Simulation summary

r2SCAN+rVV10 predicts that the (130) Ag1 Ba1 La1 S1 Te2 surface [Cmcm] (Ag termination above S) has a tensile surface stress averaged over directions of 0.4 N/m. r2SCAN gives Sc2ZnB2 [Cmmm] a states at the Fermi level per eV per atom of its element (Sc 3d) of 0.79, a states at the Fermi level per eV per atom of its element (Zn 3d) of 0.019 and a states at the Fermi level per eV per atom of its element (B 2p) of 0.21. r2SCAN gives Al2 Cu3 Mg2 [R-3m] an interband ε2 (3 eV) of 20 and an interband ε2 (5 eV) of 3.4. r2SCAN with spin–orbit coupling predicts that holes in perovskite SrHfS3 has a highest power factor over relaxation time (with a coefficient of at least 100 microvolt per K, 300 K) of 4.7 ×10¹⁰ W/(m K² s).